DFT results

Formula & Symmetry & Method & Result \\
\hline
ordered HfBr1.5Cl1.5 & Pmmn, #59 & r²SCAN+rVV10 & unit cell volume (16 atoms) 452.0 Å³ \\
tetragonal BaTiO3 & P4mm & PET-MAD-S 1.6 (machine-learned potential) & unit cell volume (5 atoms) 64.72 Å³; volume per atom 12.94 Å³ \\
nickel tungsten fluoride NiWF6 & R-3, #148 & LDA & unit cell volume (hexagonal axes) 266.8 Å³; number of atoms in the cell 24; volume per atom 11.12 Å³ \\
orthorhombic HfSrO3 & Pnma, #62 & r²SCAN0 & unit cell volume (Z = 4) 270.0 Å³ \\
ZnAg2SiO4 & Pc, #7 & r²SCAN & unit cell volume 208.1 Å³; number of atoms in the cell 16 \\
potassium sodium oxide KNaO & Cmce, #64 & HSE06 & unit cell volume 476.2 Å³; number of formula units Z 8; volume per atom 19.84 Å³ \\
Cu2ScLaO2Te2 & P4mm, #99 & MACE-MPA-0 (machine-learned potential) & unit cell volume (8 atoms) 153.5 Å³ \\
ZrNb2CN2 & I4/mmm, #139 & PBEsol & unit cell volume 134.0 Å³; number of formula units Z 2 \\
potassium tin sulfide KSnS3 & P-1, #2 & r²SCAN+rVV10 & unit cell volume 262.6 Å³; number of atoms in the cell 10 \\
Mn2Ir4Al3 intermetallic & I4/mmm, #139 & r²SCAN & unit cell volume 245.3 Å³; number of atoms in the cell 18 \\
Ni5PdCu2 & I4/mmm & r²SCAN & unit cell volume (16 atoms) 181.5 Å³ \\
ReSTe & R3m, #160 & PBE+D3(BJ) & unit cell volume (hexagonal axes, 9 atoms) 178.5 Å³ \\